Calculated properties

## orthorhombic CsLiCdTeSe (C222₁)
LDA results
unit cell volume: 565.3 Å³
number of formula units Z: 4

## orthorhombic Mg₃B₂VO₈ (Pmc2₁)
PBE+U results
unit cell volume (28 atoms): 276.1 Å³

## trigonal Li₂Nb₂Se₃O (P3m1)
MACE-MPA-0 (machine-learned potential) results
unit cell volume: 131.9 Å³
number of atoms in the cell: 8

## tetragonal Sr₃Si₂ (P4₃2₁2)
r²SCAN results
unit cell volume (Z = 4): 589.0 Å³

## Ce3C2N (P-3m1)
r²SCAN results
unit cell volume: 102.9 Å³
number of atoms in the cell: 6

## L10 VRh
PBEsol results
unit cell volume: 26.37 Å³
number of atoms in the cell: 2

## cubic YScPtPd (F-43m)
MACE-MPA-0 (machine-learned potential) results
unit cell volume (16 atoms): 317.3 Å³

## monoclinic K₂MgZrS₄ (P2/m)
PBE results
unit cell volume: 187.7 Å³
number of formula units Z: 1

## CsCuC2 (P4/mmm)
B3PW91 results
unit cell volume (4 atoms): 117.4 Å³

## 2H-molybdenum(IV) selenide (P6₃/mmc)
r²SCAN+rVV10 results
unit cell volume: 125.4 Å³
number of atoms in the cell: 6

## monoclinic Ti₃NbO₈ (P2/m)
PET-OMat-S (machine-learned potential) results
unit cell volume: 133.2 Å³
number of atoms in the cell: 12

## Ga4Al2N5As (P3m1)
PBE results
unit cell volume (12 atoms): 164.4 Å³
volume per atom: 13.70 Å³